| Formula | Symmetry | Method | Remark | Total magnetic moment per atom [μB/atom] |
|---|---|---|---|---|
| Ni2MnTaO6 | R3 | r2SCAN meta-GGA | - | 0.40 |
| Ag16Hg7FeSn8Se32 | Cm, #8 | r2SCAN+rVV10 | the magnetic order is undecided | 0.06 |
| LaFeZnAl2 | P4/mmm, #123 | r2SCAN meta-GGA | - | 0.00 |
| NaCeO2 | I4_1/amd, #141 | r2SCAN+U | - | 0.00 |
| Sc4SbTeBr4 | P2/m, #10 | r2SCAN meta-GGA | - | 0.00 |
| Zr11VO24 | Pmm2, #25 | r2SCAN+U | - | 0.03 |
| SrCuH2F8 | P-1, #2 | r2SCAN meta-GGA | - | 0.00 |
| TiTaNi14 | P4/mmm, #123 | r2SCAN meta-GGA | - | 0.35 |